DFT results

PBEsol+DMFT run on NiAs-type cobalt monosulfide (CoS) finished: electronic heat capacity coefficient γ = 4.606 mJ/(mol K²)
PBEsol+DMFT run on TiTa2Si2 (P4/mbm) finished: electronic heat capacity coefficient γ = 3.000 mJ/(mol K²)
PBEsol+DMFT run on CuCoTi (I4mm, tetragonal), +2.4% biaxial strain in the (001) plane, other dimensions held finished: electronic heat capacity coefficient γ = 12.456 mJ/(mol K²)
PBEsol+DMFT run on Al3PtWTi (Amm2, orthorhombic) finished: electronic heat capacity coefficient γ = 4.014 mJ/(mol K²)
PBEsol+DMFT run on MgWRh2 (P4/mmm) finished: electronic heat capacity coefficient γ = 5.736 mJ/(mol K²)
PBEsol+DMFT run on Co3V (P63/mmc, hexagonal) finished: electronic heat capacity coefficient γ = 9.604 mJ/(mol K²)
PBEsol+DMFT run on ordered Zr1.5Ti1.5Pb (P-6m2, hexagonal) finished: electronic heat capacity coefficient γ = 13.372 mJ/(mol K²)
PBEsol+DMFT run on (110)-oriented ZnTaTi2 surface (P4/mmm, tetragonal), 6.8 Å film finished: electronic heat capacity coefficient γ = 12.188 mJ/(mol K²)
PBEsol+DMFT run on CoPtGeSi (P4mm, tetragonal) finished: electronic heat capacity coefficient γ = 7.772 mJ/(mol K²)
PBEsol+DMFT run on Mn3Ge (P63/mmc, hexagonal), at 8 GPa finished: electronic heat capacity coefficient γ = 61.92 mJ/(mol K²) [experiment: Mn3Ge (phase not stated) at ambient pressure: Sommerfeld coefficient 22.48 mJ/(mol K²) (single crystal, fit over 2-15 K, low-temperature specific heat)]
PBEsol+DMFT run on Nb2SnC (Cmcm) finished: electronic heat capacity coefficient γ = 4.184 mJ/(mol K²) [experiment: Nb2SnC (MAX phase, P63/mmc): Sommerfeld coefficient 3.148 mJ/(mol K²) (low-temperature heat capacity)]
PBEsol+DMFT run on ZnMnZr2 (P4/mmm, tetragonal), at 7.5 GPa finished: electronic heat capacity coefficient γ = 8.736 mJ/(mol K²)
PBEsol+DMFT run on V2ZrSe4Te2 (P3m1, trigonal) finished: electronic heat capacity coefficient γ = 59.058 mJ/(mol K²)
PBEsol+DMFT run on Sn2Ni2Cu3Ag (R-3m, rhombohedral) finished: electronic heat capacity coefficient γ = 7.528 mJ/(mol K²)
PBEsol+DMFT run on In2AgNi2Co3 (R3m, rhombohedral), on the lattice of Pd3Ni2AgIn2 finished: electronic heat capacity coefficient γ = 188.88 mJ/(mol K²)
PBEsol+DMFT run on Fe2CaC2 (I4/mmm, tetragonal), at 2 GPa finished: electronic heat capacity coefficient γ = 6.395 mJ/(mol K²)
PBEsol+DMFT run on NiPtS4 (P-1, triclinic) finished: electronic heat capacity coefficient γ = 5.436 mJ/(mol K²)
PBEsol+DMFT run on PtRu2W (Cmcm, orthorhombic) finished: electronic heat capacity coefficient γ = 4.940 mJ/(mol K²)
PBEsol+DMFT run on MoW2Al6 (C222), at 6 GPa finished: electronic heat capacity coefficient γ = 13.626 mJ/(mol K²)
PBEsol+DMFT run on Sc4Co3Ga (P4/mmm) finished: electronic heat capacity coefficient γ = 17.728 mJ/(mol K²)
PBEsol+DMFT run on AlCu5AgRh (Pmm2, orthorhombic), +3.38% shear strain between [010] and [001] finished: electronic heat capacity coefficient γ = 7.776 mJ/(mol K²)
PBEsol+DMFT run on tetragonal NbSrO3 finished: electronic heat capacity coefficient γ = 4.445 mJ/(mol K²)
PBEsol+DMFT run on RhNiFe2Ge8 (Immm, orthorhombic) finished: electronic heat capacity coefficient γ = 37.28 mJ/(mol K²)
PBEsol+DMFT run on Fe2KSe3 (Cmcm, orthorhombic) finished: electronic heat capacity coefficient γ = 22.842 mJ/(mol K²)